[r²SCAN] ZrTaPd4 (space group Cmmm, #65): states at the Fermi level = 0.33 per eV per atom
[r²SCAN] MgRu2O6 (space group P42/mnm, #136): shear modulus = 86.2 GPa, Young's modulus = 227 GPa, Poisson ratio = 0.31, density = 5.60 g/cm³, hydrostatic bulk modulus = 201 GPa, universal anisotropy index = 3.1
[r²SCAN+U] CrP2O6 (space group C2/c, #15): computed least direct gap = 3.62 eV
[r²SCAN] ZrFe4As2 (space group P42/mnm): states at the Fermi level = 0.57 per eV per atom
[r²SCAN+rVV10] PaHTeBr (space group R3m, #160): permittivity at 633 nm (ε1) = 9.8, permittivity at 633 nm (ε2) = 1.7
[r²SCAN+U] TaV2O6 (space group Amm2, #38): energy above hull = 7 meV/atom, density = 6.55 g/cm³, formation energy with spin-orbit coupling = -2.786 eV/atom
[r²SCAN + spin-orbit coupling] BaZn2Sb2 (space group Pnma, #62) (remark: The undoped crystal's own electrons and holes change the coefficient by 10 μV/K or more up to 10¹⁹ per cm³ at 300 K, up to 10²⁰ at 600 K and up to 10²⁰ at 900 K, and the second set's often at heavier doping and lower temperature too. Those values, of which some even have their sign reversed, hang on the overlap, and on giving electrons and holes the same relaxation time. r2SCAN can close a real gap. HSE06 gives these bands a gap of 0.05 eV): undoped conductivity over relaxation time (a, 300 K) = 1.8 ×10¹⁸ per Ω m s, undoped conductivity over relaxation time (a, 600 K) = 3.1 ×10¹⁸ per Ω m s, undoped conductivity over relaxation time (a, 900 K) = 4.8 ×10¹⁸ per Ω m s, undoped conductivity over relaxation time (b, 300 K) = 3.6 ×10¹⁸ per Ω m s, undoped conductivity over relaxation time (b, 600 K) = 8.1 ×10¹⁸ per Ω m s, undoped conductivity over relaxation time (b, 900 K) = 13 ×10¹⁸ per Ω m s
[r²SCAN+U] NiGaCrO4 (space group Imma): hole mass (along a) = 1.1 m_e, hole mass (along b) = 5.3 m_e, hole mass (along c) = 14 m_e
[HSE06 + spin-orbit coupling] InSb/In0.875Al0.125Sb heterojunction (substrate: InSb(110)): electron barrier from the first layer into the second = 0.102 eV, hole barrier from the first layer into the second = 0.037 eV, computed first layer's gap = 0.077 eV, computed second layer's gap = 0.216 eV
[r²SCAN] W2Mo6Cr (space group P-3m1, #164): mean Bader basin volume (W) = 16.5 Å³, mean Bader basin volume (Mo) = 15.5 Å³, mean Bader basin volume (Cr) = 11.9 Å³
[HSE06 + spin-orbit coupling] CuGe2P3 (space group Imm2, #44): hole density of states mass = 1.3 m_e, effective density of valence states at 300 K = 3.8e+19 per cm³
[r²SCAN] Ta5GeB2 (space group I4/mcm), neutral B vacancy, B-rich: unrelaxed formation energy = 3.92 eV, change of net moment = 0.0 μB
[r²SCAN+rVV10] AgPb4O4Cl (space group P4/n, #85): mean phonon frequency (Ag) = 87 cm-1, mean phonon frequency (Pb) = 90 cm-1, mean phonon frequency (O) = 352 cm-1, mean phonon frequency (Cl) = 135 cm-1
[HSE06] Sr2Mn2OTe2F2 (space group I4/mmm, #139): energy of formation = -2.35 eV/atom
[r²SCAN] Ag2CuAsS4 (space group I-4, #82), at T = 300 K: cubic forces at classical thermal displacements percent of harmonic = 24, four phonon percent of heat carrying phonons scattering = 39, tunnelling percent of conductivity = 35
[r²SCAN] Ti8RhCu3 (space group P4/mmm): mean Bader charge (Rh) = -1.60 e, mean Bader charge (Cu) = -1.20 e
[HSE06 + spin-orbit coupling] Ta3SBr7 (space group Cm, #8): undoped conductivity over relaxation time (900 K) = 0.00051 ×10¹⁸ per Ω m s
[r²SCAN+D3(BJ)] Al6P2AsSb3 (space group P3m1, #156), -3% equibiaxial strain in (11-20): energy relative to the unstrained cell = 20.06 meV/atom, mean in-plane stress, positive in tension = -4.285 GPa
[r²SCAN] strontium zinc oxide (space group Pna21, #33): electron Frohlich coupling = 1.57, electron polaron binding = 93 meV, electron polaron mass = 0.48 m_e, hole Frohlich coupling = 8.34, mean longitudinal polar phonon = 58 meV
[r²SCAN+rVV10 with HSE06 band edges] Cmcm Pd3Te2(010) on F-43m AlP(110) (remark: this method failed a lab check: a barrier's change between two metals on one substrate): electron barrier = 0.96 eV, hole barrier = 1.30 eV
[r²SCAN] Ca2PdAu6 (space group P-3m1, #164): permittivity at 633 nm (ε1) = -5.5, permittivity at 633 nm (ε2) = 16
[AM05] ScNi4Zn (space group F-43m), neutral Ni vacancy, 24-atom cell, from the pure elements (remark: doubtful: it includes the strain energy of another functional's geometry): defect formation energy = 1.75 eV
[r²SCAN+rVV10] CsK2Bi (space group Fm-3m, #225): computed least direct gap = 1.06 eV, computed band gap with spin-orbit coupling = 0.64 eV
[r²SCAN+D3(BJ)] zinc metasilicate (space group R3c, #161) (remark: without LO-TO splitting): top optical phonon = 854 cm-1